r2SCAN predicts that BaRhZnIn₂ (#123) has an energy above hull (E_hull) of 104 meV atom⁻¹, a cohesive energy per atom of 3.22 eV atom⁻¹, an electronic DOS g(EF) of 0.67 per eV per atom, an unenhanced Sommerfeld coefficient γ of 7.90 mJ/(mol K²) and a density of 6.78 g cm⁻³.
r2SCAN+rVV10 predicts that La6BiAs3P2 (C2/m) has an energy above hull (E_hull) of 34 meV atom⁻¹, a cohesive energy per atom of 5.39 eV atom⁻¹, an electronic DOS g(EF) of 0.05 per eV per atom, an unenhanced Sommerfeld coefficient γ of 1.4 mJ/(mol K²), a density of 6.14 g cm⁻³ and a DFT+SOC formation energy of -1.711 eV atom⁻¹.
r2SCAN gives Ti₂NbNi₂Al₅ (#127) an energy above hull (E_hull) of 80 meV atom⁻¹, a cohesive energy per atom of 4.80 eV atom⁻¹, an electronic DOS g(EF) of 0.69 per eV per atom, an unenhanced Sommerfeld coefficient γ of 16.2 mJ/(mol K²) and a density of 4.98 g cm⁻³.
r2SCAN gives BaNi₂Al₂ (#129) an energy above hull (E_hull) of 305 meV atom⁻¹, a cohesive energy per atom of 3.94 eV atom⁻¹, an electronic DOS g(EF) of 0.57 per eV per atom, an unenhanced Sommerfeld coefficient γ of 6.75 mJ/(mol K²) and a density of 5.04 g cm⁻³.
PBEsol+DMFT gives CrIr (P4/mmm) a linear specific heat coefficient γ of 6.182 mJ/(mol K²).
r2SCAN gives Pd₂InSb (#187) an energy above hull (E_hull) of 32 meV atom⁻¹, a cohesive energy per atom of 3.77 eV atom⁻¹, an electronic DOS g(EF) of 0.47 per eV per atom, an unenhanced Sommerfeld coefficient γ of 4.40 mJ/(mol K²), a density of 9.23 g cm⁻³ and a DFT+SOC formation energy of -0.475 eV atom⁻¹.
r2SCAN gives Ir₅Ga₄Al (#123) an energy above hull (E_hull) of 12 meV atom⁻¹, a cohesive energy per atom of 5.61 eV atom⁻¹, an electronic DOS g(EF) of 0.36 per eV per atom, an unenhanced Sommerfeld coefficient γ of 8.4 mJ/(mol K²), a density of 15.27 g cm⁻³ and a DFT+SOC formation energy of -0.520 eV atom⁻¹.
PBEsol+DMFT gives VSn₄S₈Se₂ (#156) a linear specific heat coefficient γ of 61.80 mJ/(mol K²).
r2SCAN+rVV10 predicts that palladium tetrafluoride (PdF₄) (#64) has an energy above hull (E_hull) of 77 meV atom⁻¹, a cohesive energy per atom of 2.91 eV atom⁻¹, an electronic DOS g(EF) of 0.39 per eV per atom, an unenhanced Sommerfeld coefficient γ of 4.55 mJ/(mol K²) and a density of 5.21 g cm⁻³.
PET-OMAD-S (machine-learned potential) gives Zr2SiGeO8 (I-4) a directionally averaged linear coefficient of thermal expansion (CTE) at 300 K of 4.883 ppm/°C, a Grüneisen γ(300 K) of 1.134, an isobaric heat capacity Cp at T = 300 K of 210.7 J/(mol K) and a standard entropy at 298.15 K of 178.6 J/(mol K).
r2SCAN predicts that Ti₄TaFe₅ (#123) has an energy above hull (E_hull) of 26 meV atom⁻¹, a cohesive energy per atom of 5.18 eV atom⁻¹, an electronic DOS g(EF) of 0.41 per eV per atom, an unenhanced Sommerfeld coefficient γ of 9.6 mJ/(mol K²), a density of 8.27 g cm⁻³ and a DFT+SOC formation energy of -0.180 eV atom⁻¹.
PBEsol+DMFT gives NbAg2 (P6/mmm) (at 12 GPa) a linear specific heat coefficient γ of 2.157 mJ/(mol K²).